1. CaAuAg3 (space group I4mm): PET-OMat-S (machine-learned potential) conventional cell volume (10 atoms) 221.6 Å³
2. PbGeF2I2 (space group #166): rev-vdW-DF2 conventional cell volume (hexagonal axes, 18 atoms) 463.1 Å³
3. NiSi2 (nickel disilicide) (space group #225): DFT-PBEsol conventional cell volume 156.6 Å³, number of atoms in the cell 12
4. vacancy-ordered double perovskite cesium platinum iodide: optB88-vdW conventional cell volume (Z = 4) 1418 Å³